(YxSc1−x)2O3 (x = 0.375) (space group Ia-3, No. 206), substitutionally disordered alloy | DFT-r2SCAN | volume 13.0 Å³ per atom
Pd4Ag5 (space group I4/mmm, No. 139) | DFT-PBEsol | volume 15.6 Å³ per atom